| Crystal | Symmetry | Case | Theory | γ_surf [J/m^2] |
|---|---|---|---|---|
| Zr2Se2S | C2/m | (10-1) surface | r2SCAN | 0.45 |
| LaCr6S8(01-12) slab | No. 148 | terminated by half a layer of S over Cr | r2SCAN | 0.61 |